Simulation summary

Within LDA, monoclinic Li$_{2}$In$_{2}$S$_{3}$Se in C2 is found to have a unit cell volume (16 atoms) of 358.1 Å³. Within HSE06+D3(BJ), trigonal LaHBrI in P$\bar{3}$m1 is found to have a unit cell volume (Z = 2) of 207.7 Å³. Within PBEsol, monoclinic ScMnBr$_{5}$ (scandium manganese bromide) in C2/c is found to have a unit cell volume of 891.6 Å³ and a number of atoms in the cell of 28. Li2TaNbS6 in Pmc21 was studied in rev-vdW-DF2, where its unit cell volume equals 396.0 Å³ and its number of formula units Z equals 2.